Computed values

monoclinic LaCu2Sn2 in #11; DFT (r2SCAN); reflectance (450 nm) 51 %; reflectance (550 nm) 52 %; reflectance (633 nm) 53 %; reflectance (650 nm) 53 %
rhombohedral Rh3PdIn4 in #166; DFT (r2SCAN); reflectance (450 nm) 38 %; reflectance (550 nm) 45 %; reflectance (633 nm) 50 %; reflectance (650 nm) 50 %
rhombohedral PdPtAgB in #160; DFT (r2SCAN); reflectance (450 nm) 42 %; reflectance (550 nm) 53 %; reflectance (633 nm) 62 %; reflectance (650 nm) 63 %
orthorhombic Sc2AuSi in #38; DFT (r2SCAN); reflectance (450 nm) 41 %; reflectance (550 nm) 55 %; reflectance (633 nm) 52 %; reflectance (650 nm) 51 %
tetragonal BaAg2BiSb in #129; r2SCAN+rVV10; reflectance (450 nm) 47 %; reflectance (550 nm) 41 %; reflectance (633 nm) 36 %; reflectance (650 nm) 35 %
tetragonal MgRh2Al2 in #127; DFT (r2SCAN); reflectance (450 nm) 50 %; reflectance (550 nm) 53 %; reflectance (633 nm) 56 %; reflectance (650 nm) 56 %
cubic AgAuBi in #216; DFT (r2SCAN); reflectance (450 nm) 65 %; reflectance (550 nm) 53 %; reflectance (633 nm) 38 %; reflectance (650 nm) 35 %
tetragonal TaSiAs in #129; DFT (r2SCAN); reflectance (450 nm) 51 %; reflectance (550 nm) 48 %; reflectance (633 nm) 47 %; reflectance (650 nm) 47 %
tetragonal Ru2NbSi in #123; DFT (r2SCAN); reflectance (450 nm) 50 %; reflectance (550 nm) 52 %; reflectance (633 nm) 52 %; reflectance (650 nm) 51 %
monoclinic Sc3Ag8 in #12; DFT (r2SCAN); reflectance (450 nm) 45 %; reflectance (550 nm) 51 %; reflectance (633 nm) 55 %; reflectance (650 nm) 56 %
Sc6C2OS3 in C2/m; DFT (r2SCAN); reflectance (450 nm) 30 %; reflectance (550 nm) 29 %; reflectance (633 nm) 18 %; reflectance (650 nm) 17 %
Ba2Zr2O5 in Imma; DFT (r2SCAN); reflectance (450 nm) 15 %; reflectance (550 nm) 14 %; reflectance (633 nm) 15 %; reflectance (650 nm) 17 %
tetragonal MgCu5Zn4 in #123; DFT (r2SCAN); reflectance (450 nm) 51 %; reflectance (550 nm) 49 %; reflectance (633 nm) 92 %; reflectance (650 nm) 93 %
tetragonal Mg2Rh5ZnSi2 in #127; DFT (r2SCAN); reflectance (450 nm) 45 %; reflectance (550 nm) 52 %; reflectance (633 nm) 53 %; reflectance (650 nm) 53 %
hexagonal TiZn15 in #187; DFT (r2SCAN); reflectance (450 nm) 73 %; reflectance (550 nm) 72 %; reflectance (633 nm) 73 %; reflectance (650 nm) 73 %
tetragonal Ca2Cu4Ga3Sn in #115; DFT (r2SCAN); reflectance (450 nm) 59 %; reflectance (550 nm) 71 %; reflectance (633 nm) 73 %; reflectance (650 nm) 73 %
rhombohedral BaPdGaSn in #160; DFT (r2SCAN); reflectance (450 nm) 37 %; reflectance (550 nm) 41 %; reflectance (633 nm) 53 %; reflectance (650 nm) 52 %
Cu3GeSeS3 in Cm; DFT (r2SCAN); reflectance (450 nm) 20 %; reflectance (550 nm) 25 %; reflectance (633 nm) 23 %; reflectance (650 nm) 22 %
orthorhombic Y2Ge5 in #59; DFT (r2SCAN); reflectance (450 nm) 51 %; reflectance (550 nm) 58 %; reflectance (633 nm) 62 %; reflectance (650 nm) 62 %
tetragonal Ca2Rh3ZnGe4 in #115; DFT (r2SCAN); reflectance (450 nm) 45 %; reflectance (550 nm) 52 %; reflectance (633 nm) 64 %; reflectance (650 nm) 67 %
orthorhombic Sr2AgZn3 in #69; DFT (r2SCAN); reflectance (450 nm) 69 %; reflectance (550 nm) 67 %; reflectance (633 nm) 66 %; reflectance (650 nm) 67 %
hexagonal Zr2ZnN in #194; DFT (r2SCAN); reflectance (450 nm) 52 %; reflectance (550 nm) 47 %; reflectance (633 nm) 54 %; reflectance (650 nm) 54 %
SnTe5 in C2/m; r2SCAN+rVV10; reflectance (450 nm) 64 %; reflectance (550 nm) 54 %; reflectance (633 nm) 55 %; reflectance (650 nm) 55 %
cubic Y4MgIr in #216; DFT (r2SCAN); reflectance (450 nm) 57 %; reflectance (550 nm) 57 %; reflectance (633 nm) 53 %; reflectance (650 nm) 53 %